Calculations on Mg2GaPN4 (space group Pc) (temperature: 600, bands: hse06, carriers: electrons, doping: 19) with AMSET without the carriers' screening of phonons (r²SCAN's bands fitted to HSE06's, with spin-orbit coupling) yield an n-type carrier mobility at 600 K computed with AMSET of 54 cm²/Vs, an AMSET electron mobility along the second-best axis at 600 K of 55 cm²/Vs, a POP share of the total electron scattering rate at 600 K (pure crystal) of 88 %, a polar optical phonon scattering rate of electrons in the pure crystal at 600 K of 78.8 per ps, a μe (n = 10¹⁹ cm⁻³, 600 K, AMSET) of 34 cm²/Vs and an AMSET n-type conductivity at 600 K for n = 10¹⁹ cm⁻³ of 55 S/cm. With AMSET without the carriers' screening of phonons (r²SCAN's bands fitted to HSE06's, with spin-orbit coupling), we obtain for KCuTe (space group No. 194) an n-type carrier mobility at 600 K computed with AMSET of 84 cm²/Vs, a maximum n-type power factor at 600 K (AMSET) of 3.8 μW/(cm K²), a S (AMSET, ne = 10¹⁹ cm⁻³, T = 600 K) of -188 μV/K, a zT_max (n-type, 600 K, assumed κ_lat) of 0.20, an AMSET electron mobility along the second-best axis at 600 K of 103 cm²/Vs and a polar optical phonon scattering rate of electrons in the pure crystal at 600 K of 103.0 per ps.